Er3InS6 [Cmc21]; r2SCAN; conventional cell volume 918.0 Å³; number of formula units Z 4
Hf6CuGa2 [P-62m]; AM05; conventional cell volume (Z = 1) 169.6 Å³; volume per atom 18.84 Å³
ordered In0.75Ga0.25P [Amm2]; PBEsol; conventional cell volume 384.3 Å³; number of atoms in the cell 16; volume per atom 24.02 Å³
KSrCO3F [P-6m2]; PBEsol; conventional cell volume 111.5 Å³; number of atoms in the cell 7; volume per atom 15.93 Å³
WRuCoAl9 [R3]; PBEsol; conventional cell volume (hexagonal axes, Z = 3) 518.2 Å³; volume per atom 14.39 Å³
AgAu3Pb [C2/c]; r2SCAN (remark: doubtful: it relaxed to a cell whose proportions differ from the given one's by over 8%); conventional cell volume (20 atoms) 396.2 Å³
TaCo2Al [P4/mmm]; LDA; conventional cell volume 48.65 Å³; number of atoms in the cell 4; volume per atom 12.16 Å³
In8Bi7Sb [F-43m]; r2SCAN+rVV10; conventional cell volume (64 atoms) 2396 Å³
FeAl6Si2 [P-62m]; MACE-MPA-0 (machine-learned potential); conventional cell volume (9 atoms) 135.4 Å³
Ca2LaTaO6 [P21]; r2SCAN; conventional cell volume (Z = 2) 272.8 Å³
Ga3Al3P2Sb4 [P3m1]; r2SCAN; conventional cell volume 314.7 Å³; number of atoms in the cell 12
Be2ZnSe3 [Cc]; PBEsol; conventional cell volume (Z = 4) 444.7 Å³